- cubic NaYPd6O8 (Pm-3, #200): DFT-r2SCAN conventional cell volume 190.6 Å³, number of atoms in the cell 16
- antifluorite Mg2C: r²SCANh conventional cell volume 158.3 Å³, number of atoms in the cell 12
- orthorhombic Ba3BP3O12 (Ibca, #73): DFT-r2SCAN conventional cell volume (152 atoms) 2268 Å³, volume per atom 14.92 Å³
- orthorhombic Cu2ZnI4 (Fmm2, #42): MACE-MPA-0+D3(BJ) (machine-learned potential) conventional cell volume 843.7 Å³, number of formula units Z 4
- cubic LiAlCo4Se8 (F-43m, #216): SevenNet-l3i5 (machine-learned potential) conventional cell volume (Z = 4) 1055 Å³
- trigonal Cu2ScGaO4 (P-31m, #162): MACE-MPA-0 (machine-learned potential) conventional cell volume 295.9 Å³, number of formula units Z 3
- hexagonal LuCoNi2B2 (P6/mmm, #191): DFT-r2SCAN conventional cell volume (Z = 3) 190.4 Å³, volume per atom 10.58 Å³
- tetragonal Y2Cu3ZnGe4 (P-4m2, #115): DFT-r2SCAN conventional cell volume 170.8 Å³, number of atoms in the cell 10
- Heusler MnPd2Sb: DFT-PBEsol conventional cell volume (16 atoms) 258.0 Å³
- rhombohedral GeSb2Te (R3m, #160): DFT-r2SCAN conventional cell volume (hexagonal axes) 381.5 Å³, number of atoms in the cell 12, volume per atom 31.79 Å³
- orthorhombic ScTi4N5 (Immm, #71): DFT-r2SCAN conventional cell volume (20 atoms) 196.0 Å³
- SbSeBr (P3m1): DFT (LDA) conventional cell volume 83.28 Å³, number of atoms in the cell 3, volume per atom 27.76 Å³
- Ag4CuInSn2 (Pm): DFT-PBE conventional cell volume (8 atoms) 161.1 Å³
- tetragonal LaCoBN (P4/nmm, #129): DFT-PBEsol conventional cell volume 99.65 Å³, number of atoms in the cell 8
- Cs2AgCoI4Cl2 (C2/m): DFT-r2SCAN conventional cell volume 732.5 Å³, number of formula units Z 2
- tetragonal GeSiO4 (P-42_1m, #113): DFT-PBE conventional cell volume 105.4 Å³, number of formula units Z 2